Formula & Symmetry & Theory & Result \\
\hline
SrNi2B2N & I4/mmm & PBEsol+DMFT & electronic heat capacity coefficient γ 10.128 mJ/(mol K²) \\
Lu₃Pt₄ & R3̄ & r²SCAN & energy above hull 0.0 meV/atom; cohesive energy 6.43 eV/atom; states at Fermi level 0.33 per eV per atom; unenhanced Sommerfeld coefficient 5.39 mJ/(mol K²); density 16.04 g/cm³; formation energy with spin-orbit coupling -1.281 eV/atom \\
ordered ZnSe₀.₅S₀.₅ & P3m1 & r²SCAN & vibrational entropy (50 K) 7.4 J/(mol K); vibrational entropy (100 K) 22.2 J/(mol K); vibrational entropy (200 K) 47.6 J/(mol K); vibrational entropy (298 K) 65.4 J/(mol K); vibrational entropy (600 K) 99.0 J/(mol K); vibrational entropy (1000 K) 124.0 J/(mol K) \\
SrAg₅ & P6/mmm & r²SCAN & isochoric heat capacity (50 K) 82.2 J/(mol K); isochoric heat capacity (100 K) 124.8 J/(mol K); isochoric heat capacity (200 K) 142.8 J/(mol K); isochoric heat capacity (298 K) 146.4 J/(mol K); isochoric heat capacity (600 K) 148.8 J/(mol K); isochoric heat capacity (1000 K) 149.4 J/(mol K) \\
POF & P2₁ & r2SCAN+rVV10 & vibrational entropy (50 K) 10.5 J/(mol K); vibrational entropy (100 K) 24.6 J/(mol K); vibrational entropy (200 K) 48.0 J/(mol K); vibrational entropy (298 K) 66.6 J/(mol K); vibrational entropy (600 K) 109.2 J/(mol K); vibrational entropy (1000 K) 144.6 J/(mol K) \\
γ-Na2BeF4 & Pnma & r²SCAN & isochoric heat capacity (50 K) 23.8 J/(mol K); isochoric heat capacity (100 K) 67.2 J/(mol K); isochoric heat capacity (200 K) 115.5 J/(mol K); isochoric heat capacity (298 K) 137.9 J/(mol K); isochoric heat capacity (600 K) 162.4 J/(mol K); isochoric heat capacity (1000 K) 170.1 J/(mol K) \\
Ti₂Se & Pnma & r²SCAN & isochoric heat capacity (50 K) 11.1 J/(mol K); isochoric heat capacity (100 K) 37.8 J/(mol K); isochoric heat capacity (200 K) 61.5 J/(mol K); isochoric heat capacity (298 K) 68.4 J/(mol K); isochoric heat capacity (600 K) 73.2 J/(mol K); isochoric heat capacity (1000 K) 74.1 J/(mol K) \\
CaRhPdAl₅ & Imm2 & r²SCAN & energy above hull 77 meV/atom; cohesive energy 4.38 eV/atom; states at Fermi level 0.43 per eV per atom; unenhanced Sommerfeld coefficient 8.00 mJ/(mol K²); density 4.43 g/cm³ \\